[r2SCAN+rVV10] monoclinic Rb₂PtSe₂O₆ [C2/m]: E_hull = 101 meV per atom, cohesion energy = 3.90 eV per atom, mass per unit volume = 5.13 g/cm^3, ΔEf with SOC = -1.148 eV per atom
[r2SCAN] orthorhombic barium dititanate (BaTi₂O₅) [Pnma]: E_hull = 1 meV per atom, cohesion energy = 6.60 eV per atom, mass per unit volume = 4.72 g/cm^3 [experiment: BaTi2O5 (monoclinic, C2): density = 5.2 g/cm³ (single crystal)]
[r2SCAN] orthorhombic WSc₂CeO₈ [Cmmm]: E_hull = 67 meV per atom, cohesion energy = 6.83 eV per atom, mass per unit volume = 5.94 g/cm^3, ΔEf with SOC = -3.266 eV per atom
[r2SCAN] orthorhombic AlSrB₃O₇ [Cmme]: E_hull = 0.0 meV per atom, cohesion energy = 6.62 eV per atom, mass per unit volume = 4.07 g/cm^3
[r2SCAN] cubic PuLaK₂O₆ [Fm3̄m]: E_hull = 0.0 meV per atom, cohesion energy = 5.28 eV per atom, mass per unit volume = 5.53 g/cm^3, ΔEf with SOC = -2.757 eV per atom
[r2SCAN] Ag2ZrSe3 [P1]: E_hull = 48 meV per atom, cohesion energy = 3.98 eV per atom, mass per unit volume = 6.53 g/cm^3
[r2SCAN] rhombohedral SnGa₂MgO₆ [R3]: E_hull = 59 meV per atom, cohesion energy = 4.95 eV per atom, mass per unit volume = 6.04 g/cm^3, ΔEf with SOC = -2.174 eV per atom
[r2SCAN+rVV10] orthorhombic Bi₂InCs₃ [Ibam]: E_hull = 16 meV per atom, cohesion energy = 2.22 eV per atom, mass per unit volume = 5.35 g/cm^3, ΔEf with SOC = -0.536 eV per atom
[r2SCAN] orthorhombic Li₂VO₆P [Pna2₁]: E_hull = 4 meV per atom, cohesion energy = 5.35 eV per atom, mass per unit volume = 3.14 g/cm^3
[r2SCAN] monoclinic RuMgLaSrO₆ [Pc]: E_hull = 0.0 meV per atom, cohesion energy = 5.77 eV per atom, mass per unit volume = 6.07 g/cm^3
[r2SCAN] KLi2ScCl6 [R3]: E_hull = 36 meV per atom, cohesion energy = 3.82 eV per atom, mass per unit volume = 2.18 g/cm^3
[r2SCAN] larsenite (ZnPbSiO₄): E_hull = 0.0 meV per atom, cohesion energy = 5.08 eV per atom, mass per unit volume = 6.12 g/cm^3, ΔEf with SOC = -2.129 eV per atom [experiment: density = 5.9 g/cm³ (larsenite)]
[r2SCAN] monoclinic BaRb₂P₂O₆ [C2/m]: E_hull = 31 meV per atom, cohesion energy = 5.09 eV per atom, mass per unit volume = 3.91 g/cm^3
[r2SCAN+rVV10] triclinic C₁₄H₁₂N₆S₂ [P1̄]: E_hull = 275 meV per atom, cohesion energy = 4.94 eV per atom, mass per unit volume = 1.55 g/cm^3
[r2SCAN+rVV10] tetragonal ordered Ba₀.₇₅Sr₀.₂₅I₂ [I4/mmm]: E_hull = 43 meV per atom, cohesion energy = 3.70 eV per atom, mass per unit volume = 4.60 g/cm^3, ΔEf with SOC = -1.998 eV per atom
[r2SCAN] Rb2ZnGe [Cmcm]: E_hull = 0.0 meV per atom, cohesion energy = 1.89 eV per atom, mass per unit volume = 3.70 g/cm^3
[r2SCAN+rVV10] tetragonal LuBa₂S₃Br [P4/nmm]: E_hull = 35 meV per atom, cohesion energy = 5.26 eV per atom, mass per unit volume = 4.97 g/cm^3
[r2SCAN+U] monoclinic CaWP₂O₈ [C2/m]: E_hull = 5 meV per atom, mass per unit volume = 4.54 g/cm^3
[r2SCAN+rVV10] monoclinic ThBaK₂S₄ [P2/m]: E_hull = 31 meV per atom, cohesion energy = 4.91 eV per atom, mass per unit volume = 3.99 g/cm^3, ΔEf with SOC = -2.070 eV per atom
[r2SCAN+rVV10] monoclinic HgCsAsSe₃ [P2₁/c]: E_hull = 0.0 meV per atom, cohesion energy = 2.72 eV per atom, mass per unit volume = 5.60 g/cm^3, ΔEf with SOC = -0.611 eV per atom
[r2SCAN+rVV10] Cu(NH3)2CO3 [P21/c]: E_hull = 44 meV per atom, cohesion energy = 4.13 eV per atom, mass per unit volume = 2.49 g/cm^3
[r2SCAN+rVV10] monoclinic SnCaSr₂Te₄ [P2/m]: E_hull = 35 meV per atom, cohesion energy = 3.99 eV per atom, mass per unit volume = 5.05 g/cm^3, ΔEf with SOC = -1.527 eV per atom
[r2SCAN+rVV10] monoclinic ScTl₄Cl₇ [C2/m]: E_hull = 53 meV per atom, cohesion energy = 3.53 eV per atom, mass per unit volume = 5.23 g/cm^3, ΔEf with SOC = -1.573 eV per atom
[r2SCAN] K2TlNpO5 [Immm]: E_hull = 98 meV per atom, cohesion energy = 4.67 eV per atom, mass per unit volume = 6.00 g/cm^3, ΔEf with SOC = -2.205 eV per atom